Calculated properties

[PBE0] monoclinic HfO2 (P21/c), Sc on Hf's site next to interstitial Li (remark: some electrons of Sc_Hf–Li_i(-1) may be the host's own): binding energy Eb (positive if bound) for (Sc_Hf-Li_i)⁻¹ from Sc_Hf⁻¹ + Li_i⁰ = 0.32 eV
[PBE0] α-Al2O3 (R-3c), oxygen monovacancy neighboring aluminum-site hafnium: binding energy Eb (positive if bound) for (Hf_Al-V_O)⁺³ from Hf_Al⁺¹ + V_O⁺² = -1.10 eV, binding energy Eb (positive if bound) for (Hf_Al-V_O)⁺² from Hf_Al⁺¹ + V_O⁺¹ = -0.20 eV, binding energy Eb (positive if bound) for (Hf_Al-V_O)⁺¹ from Hf_Al⁺¹ + V_O⁰ = 0.53 eV, binding energy Eb (positive if bound) for (Hf_Al-V_O)⁰ from Hf_Al⁰ + V_O⁰ = 1.85 eV, binding energy Eb (positive if bound) for (Hf_Al-V_O)⁻¹ from Hf_Al⁻¹ + V_O⁰ = 2.72 eV, binding energy Eb (positive if bound) for (Hf_Al-V_O)⁻² from Hf_Al⁻¹ + V_O⁻¹ = 3.34 eV
[r²SCAN] GaN, gallium-site manganese neighboring gallium-site aluminum: binding energy Eb (positive if bound) for (Al_Ga-Mn_Ga)⁺² from Al_Ga⁰ + Mn_Ga⁺² = -0.05 eV, binding energy Eb (positive if bound) for (Al_Ga-Mn_Ga)⁺¹ from Al_Ga⁰ + Mn_Ga⁺¹ = 0.03 eV, binding energy Eb (positive if bound) for (Al_Ga-Mn_Ga)⁰ from Al_Ga⁰ + Mn_Ga⁰ = 0.04 eV, binding energy Eb (positive if bound) for (Al_Ga-Mn_Ga)⁻¹ from Al_Ga⁰ + Mn_Ga⁻¹ = 0.04 eV
[r²SCAN] HfZrO4 (Pc), hafnium-site silicon neighboring hafnium-site aluminum, alloy with ordered site occupancy (remark: some electrons of Al_Hf–Si_Hf(-3) may be the host's own; some electrons of Si_Hf(-2) may be the host's own): binding energy Eb (positive if bound) for (Al_Hf-Si_Hf)⁻³ from Al_Hf⁻¹ + Si_Hf⁻² = 0.50 eV
[PBE0] hexagonal La2O3 (P-3m1), Sr on La's site next to a vacancy of O: binding energy Eb (positive if bound) for (Sr_La-V_O)⁺¹ from Sr_La⁻¹ + V_O⁺² = 0.38 eV, binding energy Eb (positive if bound) for (Sr_La-V_O)⁰ from Sr_La⁻¹ + V_O⁺¹ = 0.21 eV, binding energy Eb (positive if bound) for (Sr_La-V_O)⁻¹ from Sr_La⁻¹ + V_O⁰ = 0.00 eV, binding energy Eb (positive if bound) for (Sr_La-V_O)⁻³ from Sr_La⁻¹ + V_O⁻² = -0.25 eV
[HSE06] wurtzite ZnO (P63mc), Na on Zn's site next to interstitial H (remark: a level of Na_Zn may be missing): binding energy Eb (positive if bound) for p-type limit, EF = Ev = 0.98 eV, binding energy Eb (positive if bound) for EF = Ev + Eg/2 = 0.98 eV, binding energy Eb (positive if bound) for n-type limit, EF = Ec = 0.98 eV, binding energy Eb (positive if bound) for neutral defects = 3.51 eV
[PBE0] C-type Y2O3, oxygen monovacancy neighboring yttrium-site germanium (remark: some electrons of Ge_Y(-3) may be the host's own): binding energy Eb (positive if bound) for (Ge_Y-V_O)⁻³ from Ge_Y⁻³ + V_O⁰ = 1.86 eV
[PBE0] alpha-quartz SiO2 (P3221), B on Si's site next to Mg on Si's site (remark: the host may rearrange around Mg_Si(0)): binding energy Eb (positive if bound) for (B_Si-Mg_Si)⁰ from B_Si⁰ + Mg_Si⁰ = 2.95 eV, binding energy Eb (positive if bound) for (B_Si-Mg_Si)⁻¹ from B_Si⁻¹ + Mg_Si⁰ = 1.59 eV
[HSE06] AlN, aluminum-site magnesium neighboring nitrogen-site carbon: binding energy Eb (positive if bound) for (C_N-Mg_Al)⁰ from C_N⁺¹ + Mg_Al⁻¹ = 0.99 eV, binding energy Eb (positive if bound) for (C_N-Mg_Al)⁻¹ from C_N⁰ + Mg_Al⁻¹ = 0.43 eV, binding energy Eb (positive if bound) for (C_N-Mg_Al)⁻² from C_N⁻¹ + Mg_Al⁻¹ = -0.96 eV
[r²SCAN] tetragonal ZrSiO4 (I41/amd), silicon-site phosphorus neighboring silicon-site phosphorus (remark: some electrons of P_Si–P_Si(-4) may be the host's own; P_Si–P_Si(-4) may not be converged; some electrons of P_Si(-3) may be the host's own): binding energy Eb (positive if bound) for (P_Si-P_Si)⁻⁴ from P_Si⁻³ + P_Si⁻¹ = -0.01 eV
[r²SCAN] β-Ga2O3, gallium-site titanium neighboring gallium-site lithium: binding energy Eb (positive if bound) for (Li_Ga-Ti_Ga)⁺² from Li_Ga⁺¹ + Ti_Ga⁺¹ = -0.01 eV, binding energy Eb (positive if bound) for (Li_Ga-Ti_Ga)⁺¹ from Li_Ga⁰ + Ti_Ga⁺¹ = 0.54 eV, binding energy Eb (positive if bound) for (Li_Ga-Ti_Ga)⁰ from Li_Ga⁻¹ + Ti_Ga⁺¹ = 0.88 eV, binding energy Eb (positive if bound) for (Li_Ga-Ti_Ga)⁻¹ from Li_Ga⁻² + Ti_Ga⁺¹ = 1.28 eV
[PBE0] monoclinic InGaZnO4 (P2/m), antisite zinc on the gallium sublattice neighboring oxygen-site nitrogen, alloy with ordered site occupancy (remark: the host may rearrange around N_O–Zn_Ga(+2); the host may rearrange around N_O(+3); N_O(+3) may not be converged): binding energy Eb (positive if bound) for (N_O-Zn_Ga)⁺² from N_O⁺³ + Zn_Ga⁻¹ = 1.78 eV
[r²SCAN] 3C-SiC, interstitial hydrogen neighboring silicon-site aluminum: binding energy Eb (positive if bound) for (Al_Si-H_i)⁰ from Al_Si⁻¹ + H_i⁺¹ = 1.18 eV
[r²SCAN] β-Si3N4, interstitial oxygen neighboring a silicon monovacancy (remark: v_Si–O_i(-1) can rearrange into a lower defect; v_Si–O_i can rearrange into a lower defect; v_Si can rearrange into a lower defect): binding energy Eb (positive if bound) for (V_Si-O_i)⁻¹ from V_Si⁻¹ + O_i⁰ = 2.21 eV
[HSE06] GaAs, arsenic-site tellurium neighboring arsenic-site nitrogen: binding energy Eb (positive if bound) for (N_As-Te_As)⁺¹ from N_As⁰ + Te_As⁺¹ = 0.07 eV
[HSE06] cubic diamond (C), boron at a substitutional site neighboring boron at a substitutional site: binding energy Eb (positive if bound) for (B_C-B_C)⁰ from B_C⁻¹ + B_C⁻¹ + 2 h⁺ = 1.80 eV, binding energy Eb (positive if bound) for (B_C-B_C)⁻¹ from B_C⁻¹ + B_C⁻¹ + h⁺ = 0.45 eV, binding energy Eb (positive if bound) for (B_C-B_C)⁻² from B_C⁻¹ + B_C⁻¹ = -2.28 eV